DFT results

Co₄RhIr [Immm]
functional: DFT-r2SCAN
lightness (L*): 85
CIE a*: -1
b* coordinate in CIELAB colour space: 1
chroma in the CIE L*a*b* colour space: 1

Na₂GaI₃ [Immm]
functional: SCAN
volume per atom: 34.3 Å³/atom

Na₂Y₂HfSe₆ [C2/m]
functional: DFT-HSE06
computed energy band gap: 2.27 eV

K3TlMn2Br8 [P-3m1]
functional: r2SCAN+U+rVV10
effective mass of electrons in the (001) plane: 2.1 m0
effective mass of electrons along the crystallographic c axis: 5.9 m0

Y₂SnTe [R3̄m]
functional: r2SCAN+rVV10
shear modulus: 34.4 GPa
Young modulus: 86.1 GPa
Poisson's ratio ν: 0.25
theoretical density: 5.90 g cm⁻³
bulk modulus under hydrostatic loading: 58.1 GPa
universal anisotropy index A^U: 1.3

a-Sr₀.₆P₀.₄O₁.₆ on gallium nitride
functional: r2SCAN with hybrid band edges
remark: a learned potential made the glass; this method failed a lab check: barrier for electrons
conduction band offset (Sr₀.₆P₀.₄O₁.₆ relative to GaN): 2.51 eV

RhIrIn₄ [P4/mmm]
functional: DFT-r2SCAN
indium 5p occupation number per atom: 2.0
DOS-weighted average of E − EF over occupied In 5p states: -3.99 eV

KBN₂H₆ [P2₁], p-type carriers
functional: HSE06 with spin–orbit coupling
remark: The holes are so heavy that they may hop rather than move in bands, which the calculation assumes
900 K Seebeck coefficient when doped to 1e+18 carriers per cubic centimeter: 861 μV/K
900 K Seebeck coefficient when doped to 1e+19 carriers per cubic centimeter: 662 μV/K
900 K Seebeck coefficient when doped to 1e+20 carriers per cubic centimeter: 464 μV/K
900 K Seebeck coefficient when doped to 1e+21 carriers per cubic centimeter: 265 μV/K

BiMg₂VO₆ [Pnma]
functional: DFT-r2SCAN
average net Bader charge per Bi atom: 1.90 e
average net Bader charge per Mg atom: 1.76 e
average net Bader charge per V atom: 2.27 e
average net Bader charge per O atom: -1.28 e

BaSrZr₂O₆ [P4/mmm]
functional: DFT-r2SCAN
enthalpy of formation: -3.57 eV/atom

CuSnBi [F4̄3m]
functional: DFT-r2SCAN
B0: 67 GPa

Mg₁₁Ag₄Zn₉ [Cmmm]
functional: DFT-r2SCAN
shortest Ag–Zn distance: 2.64 Å
shortest Mg–Ag distance: 2.80 Å
shortest Mg–Zn distance: 2.81 Å

Cs2HfI5Cl [I4mm]
functional: r2SCAN+rVV10 shifted to the HSE06 gap
n∞: 2.02
high-frequency dielectric constant ε∞: 4.09
refractive index at 589 nm: 2.13
birefringence Δn at long wavelengths: 0.054
birefringence value (Δn) at λ = 589 nm: 0.072
Abbe number: 11

Ba5Nb5O14 [P2/m]
functional: DFT-r2SCAN
DOS at the Fermi level: 0.26 per eV per atom

bixbyite In2O3 [Ia-3], Ca on In's site
functional: DFT-HSE06
remark: the host may rearrange around Ca_In(+1)
(+1/0) donor level above the valence band: 0.35 eV
donor ionization energy (+1/0): 2.26 eV

La₄GeAs₂S [P2/m]
functional: r2SCAN+rVV10
shear modulus: 41.7 GPa
Young modulus: 104 GPa
Poisson's ratio ν: 0.25
theoretical density: 5.85 g cm⁻³
bulk modulus under hydrostatic loading: 69.9 GPa
universal anisotropy index A^U: 0.93

Sr₃AlAs₃ [Pnma]
functional: r2SCAN+rVV10
enthalpy of formation: -1.26 eV/atom

Al2SiTe [I-42d], at 300 K
functional: r2SCAN+rVV10
cutoff frequency for 50% of the phonon heat transport: 42 cm-1
cutoff frequency for 90% of the phonon heat transport: 93 cm-1

amorphous tantalum magnesium oxide (Ta₀.₆₁Mg₀.₃₉O₁.₉₁₅)
functional: r2SCAN+rVV10
remark: a learned potential made the glass
harmonic lattice specific heat CV at 500 K: 0.425 J g⁻¹ K⁻¹
harmonic lattice specific heat CV at 600 K: 0.441 J g⁻¹ K⁻¹

SrPdCl₆ [R3̄m]
functional: DFT-r2SCAN
min. optical phonon freq. at Γ (imag. as negative): -47.38 cm-1

Li5Mg2Ag5 [C2/m]
functional: DFT-r2SCAN
average net Bader charge per Li atom: 0.85 e
average net Bader charge per Mg atom: 1.28 e
average net Bader charge per Ag atom: -1.36 e

La3Rh7Pt2 [R-3m]
functional: DFT-r2SCAN
worst-axis resistivity scaling figure of merit ρ0 × λ: 19.1 ×10⁻¹⁶ Ω m²

TaNbGaC [P3̄m1]
functional: DFT-r2SCAN
shear modulus: 117 GPa
Young modulus: 294 GPa
Poisson's ratio ν: 0.25
theoretical density: 10.3 g cm⁻³
bulk modulus under hydrostatic loading: 200 GPa
universal anisotropy index A^U: 0.30

thorium nitride fluoride [R3̄m], native nitrogen interstitial (Nᵢ)
functional: DFT-HSE06
(+1/0) donor level above the valence band: 0.90 eV
donor ionization energy (+1/0): 2.38 eV
acceptor ionization energy (0/−1): 1.04 eV
(0/−1) acceptor level below the conduction band: 2.25 eV

RbIO3 [R3m]
functional: DFT-r2SCAN
elastic stiffness constant C11: 51.9 GPa
elastic stiffness constant C12: 17.0 GPa
elastic stiffness constant C13: 16.5 GPa
elastic stiffness constant C33: 37.1 GPa
elastic stiffness constant C44: 18.3 GPa
elastic stiffness constant C14: 0.4 GPa

Cu₄AuGe [Imma]
functional: DFT-r2SCAN
electronic density of states N(EF) with SO coupling: 0.32 per eV per atom

Al₇N₃Sb₄ [R3], fixed Ga₇N₃Sb₄ cell
functional: PET-OMat-S (machine-learned potential)
min. optical phonon freq. at Γ (imag. as negative): 83.81 cm-1

CaMg2S3 [P-3m1]
functional: DFT-r2SCAN
min. optical phonon freq. at Γ (imag. as negative): 129.8 cm-1
mean phonon thermal conductivity κph at a temperature of 300 K: 8.595 W m-1 K-1
basal-plane (⊥ c) lattice thermal conductivity at T = 300 K: 8.384 W m-1 K-1
lattice thermal conductivity in the c direction at 300 K: 9.016 W m-1 K-1
direction-averaged lattice contribution to the thermal conductivity at 300 K with every element isotopically pure: 8.902 W m-1 K-1

VAsO₄ [P2₁/c]
functional: DFT-r2SCAN
E_VBM − E_VBM(opposite spin): 2.30 eV
opposite-spin conduction band edge above the CBM: 1.05 eV

AuAlTe₂ [Ibam]
functional: r2SCAN+rVV10
E_exf: 19.6 meV Å⁻²
per-atom exfoliation energy: 116 meV/atom
monolayer E_vac − E_VBM: 5.27 eV
electron affinity EEA of the free-standing monolayer: 3.34 eV

KBe4As3 [P4/mmm]
functional: AM05
computed min. direct gap: 0.812 eV

TbPt4In [F-43m]
functional: DFT-r2SCAN
electronic density of states N(EF) with SO coupling: 0.54 per eV per atom